- 3R-NbS2 [R3m]: BEEF-vdW volume of the unit cell (hexagonal axes, 9 atoms) 189.2 Å³
- Ti3AsSe2 [#187]: r2SCAN+rVV10 volume of the unit cell 102.4 Å³, number of atoms in the cell 6
- Si3C [#156]: WC cell volume V (Z = 1) 58.25 Å³, volume per atom 14.56 Å³
- MnFeNi2 [#119]: GGA-PBEsol (remark: not the ground state) cell volume (Z = 2) 82.02 Å³, volume per atom 10.25 Å³